Calculated properties

Task: estimate the r2SCAN meta-GGA result for tetragonal La3BN3 (No. 123).
Answer: cell volume (Z = 1) 115.5 Å³

Task: estimate the r2SCAN meta-GGA result for orthorhombic Nb2BN (No. 63).
Answer: unit cell volume (Z = 4) 176.6 Å³ and volume per atom 11.04 Å³